First-principles data

- V$_2$WRu$_9$ (R3m, no. 160): r²SCAN calculated density 12.10 g/cm³, cohesive energy E$_c$ 6.25 eV/atom, DOS at the Fermi level 1.06 per eV per atom
- ordered Hf$_{0.5}$Ti$_{0.5}$F$_4$ (C2/c, no. 15): r2SCAN+rVV10 ΔH$_f$ -3.83 eV/atom
- Mg$_2$MnAs$_2$ (Ibam, no. 72): PBE net magnetization 0.00 Bohr magnetons per atom
- LiGa$_2$Ge (Fm$\bar{3}$m, no. 225): r²SCAN calculated density 5.153 g/cm³, ⟨d$_{NN}$⟩ 2.841 Å, lattice parameter a 6.560 Å, average nearest-neighbor distance at the 8-coordinate Ga site 2.841 Å